Simulation summary

Calculations on Sc2Ir6C (Fm-3m) with r2SCAN yield a bulk modulus of 280 GPa.

Calculations on wadeite-type Rb2TiSi3O9 with r2SCAN yield a highest phonon frequency of 1168 cm-1, a mean phonon frequency of 447 cm-1, a Debye temperature of the mean phonon frequency of 858 K, a widest phonon gap of 143 cm-1, a zero point energy of 83.1 meV/atom and an isochoric specific heat at 298 K of 0.572 J/(g K).

With r2SCAN with HSE06 band edges, we obtain for S on the O site (S_O) in Al2O3 (Pbcn) (8d: 0.15, 0.39, 0.4) (remark: further charges may be stable) a transition level above valence band (+4/+2) of 1.11 eV, a transition level below conduction band (+4/+2) of 6.38 eV, a transition level above valence band (+2/+1) of 1.87 eV, a transition level below conduction band (+2/+1) of 5.62 eV, a transition level above valence band (+1/0) of 2.05 eV and a transition level below conduction band (+1/0) of 5.44 eV.

With HSE06 + spin-orbit coupling, we obtain for electron carriers in CaAg6F8 (R-3) a Seebeck coefficient at 600 K (doping 1e+18 per cm³) of -507 μV/K, a Seebeck coefficient at 600 K (doping 1e+19 per cm³) of -311 μV/K and a Seebeck coefficient at 600 K (doping 1e+20 per cm³) of -134 μV/K.

With r2SCAN+U shifted to the HSE06 gap, we obtain for RaFeAtO6 (P312) a refractive index at 589 nm (across c) of 2.18 and a refractive index at 589 nm (along c) of 2.02.

With r2SCAN, we obtain for ordered Sr0.5Ca0.5AgAs (P-3m1) a vibrational free energy (50 K) of 21 meV/atom, a vibrational free energy (100 K) of 15 meV/atom, a vibrational free energy (200 K) of -12 meV/atom, a vibrational free energy (298 K) of -50 meV/atom, a vibrational free energy (600 K) of -211 meV/atom and a vibrational free energy (1000 K) of -484 meV/atom.

Calculations on BaMg2BiSb (P3m1) with r2SCAN and r2SCAN+rVV10 yield a static dielectric constant of 15.1.

With r2SCAN+U, we obtain for Na2Ni3Cl8 (R-3m) a density of 2.97 g/cm³ and an energy above competing phases of 20 meV/atom.

With r2SCAN+rVV10, we obtain for SrThP2S8 (P42/mbc) an electron density of states mass of 3.1 m_e, an effective density of conduction states at 300 K of 1.3e+20 per cm³, a distance to the next conduction band of 0.00 eV, a hole mass of 3.1 m_e, a hole density of states mass of 6.4 m_e and an effective density of valence states at 300 K of 4e+20 per cm³.

Calculations on BaBi2Ga2O7 (C2) with r2SCAN yield a powder d of 3.28 pm/V, a largest d with pump and harmonic polarised alike of 4.61 pm/V and a Miller ratio of 0.168 pm/V.

Calculations on ordered Rb0.5K0.5OH (I4/m) with HSE06 yield a computed band gap of 5.98 eV.

With r2SCAN + spin-orbit coupling, we obtain for electron carriers in BaMg2Ti2O7 (Imm2) a Seebeck coefficient at 900 K (doping 1e+18 per cm³) of -783 μV/K, a Seebeck coefficient at 900 K (doping 1e+19 per cm³) of -584 μV/K, a Seebeck coefficient at 900 K (doping 1e+20 per cm³) of -386 μV/K and a Seebeck coefficient at 900 K (doping 1e+21 per cm³) of -187 μV/K.

With r2SCAN, we obtain for Pt2Cu5Zn (Pbam) a states at the Fermi level per eV per atom of its element (Pt 5d) of 0.17, a states at the Fermi level per eV per atom of its element (Cu 3d) of 0.078 and a states at the Fermi level per eV per atom of its element (Zn 3d) of 0.005.

With HSE06, we obtain for ordered Ru2Ge0.5Si0.5 (P4/mmm) a lowest optical phonon at the zone centre (negative if imaginary) of 102.9 cm⁻¹.

Calculations on SnGeSiO6 (P312) with SOGGA11 yield a lowest optical phonon at the zone centre (negative if imaginary) of 199.7 cm⁻¹.

With r2SCAN+rVV10, we obtain for Pt(111) on top of LaSeF(0001) (remark: this method failed a lab check: work of separation) a work of separation of 1.76 J/m².

Calculations on the orthorhombic YPdAl(210) surface with r2SCAN yield a surface energy of 1.31 J/m².

Calculations on orthorhombic GdCrO3 with Boltzmann equation in r2SCAN+U yield a share of the lattice thermal conductivity that is tunnelling between modes at 300 K by the Boltzmann equation in r2SCAN+U of 3.59 % and a mean width of the phonons, as a share of their frequency, at 300 K by the Boltzmann equation in r2SCAN+U of 1.44 %.

With PBEsol, at the ground state's structure, we obtain for Gd(OH)2Cl (P21/m) an estimated depth of Ce³⁺'s 5d level below the conduction band of 0.47 eV.

Calculations on Tm on Ba's site in BaSnSi3O9 (P-6c2) (in the growth that favours it most) with r2SCAN with HSE06 band edges yield a formation energy with Fermi level in mid gap of 1.75 eV.

With r2SCAN, we obtain for CaZn6Ga2 (P4/mmm) a plasma frequency of 6.63 eV, a rms Fermi velocity of 10.9 ×10⁵ m/s, a resistivity times mean free path of 12.7 ×10⁻¹⁶ Ω m², a lowest plasma frequency of 6.41 eV, a highest plasma frequency of 7.07 eV and a resistivity times mean free path along best axis of 11.2 ×10⁻¹⁶ Ω m².

Calculations on Y2C (Fd-3m) with r2SCAN yield a bulk modulus of 66 GPa.

With r2SCAN+rVV10, we obtain for KP2HS6 (C2/c) a distance to the next valence band of 0.06 eV.

Calculations on O on the As site (O_As) in BeSiAsP (Cc) (optimal growth conditions for forming the defect) with r2SCAN with HSE06 band edges yield a formation energy with Fermi level in mid gap of 3.24 eV.

With HSE06, we obtain for RbTlCa2F6 (Fm-3m) a computed least direct gap of 6.79 eV, a computed band gap with spin-orbit coupling of 6.25 eV and a computed least direct gap with spin-orbit coupling of 6.25 eV.

Calculations on AgCuHg2F8 (P-1) with HSE06 yield a sizes of the largest moments within atomic spheres (Cu) of 0.80 μB and a sizes of the largest moments within atomic spheres (Ag) of 0.62 μB.

Calculations on the Ta4Nb3(0001) surface (R-3m) (Nb-terminated, with Ta, Ta, Nb and Ta beneath) with r2SCAN yield a tensile surface stress averaged over directions of 1.5 N/m.

Calculations on amorphous ITZO (In:Sn:Zn = 41:32:27) with r2SCAN+rVV10 (remark: a learned potential made the glass) yield a harmonic heat capacity (500 K) of 0.449 J/(g K) and a harmonic heat capacity (600 K) of 0.462 J/(g K).

With r2SCAN, we obtain for Hf2MoCr3 (R-3m) an electrons per atom (filled shells, Hf 5d) of 3.0, a band centre from the Fermi level (filled shells, Hf 5d) of -1.76 eV, an electrons per atom (filled shells, Mo 4d) of 5.4, a band centre from the Fermi level (filled shells, Mo 4d) of -2.27 eV, an electrons per atom (filled shells, Cr 3d) of 5.1 and a band centre from the Fermi level (filled shells, Cr 3d) of -1.76 eV.

Calculations on a Se self-interstitial (Se_i) in MgZn2Se3 (Cc) with HSE06 yield a transition level above valence band (+1/0) of 0.28 eV and a transition level below conduction band (+1/0) of 2.50 eV.

Calculations on ordered HfAuIn0.25Ga0.75 (P-43m) (under an applied pressure of 4 GPa) with PBEsol yield a lowest optical phonon at the zone centre (negative if imaginary) of 82.61 cm⁻¹.

With r2SCAN + spin-orbit coupling, we obtain for Ti2FePd (P4/mmm) an orbital moments (spins along c, Ti) of -0.010 μB and an orbital moments (spins along a, Ti) of -0.006 μB.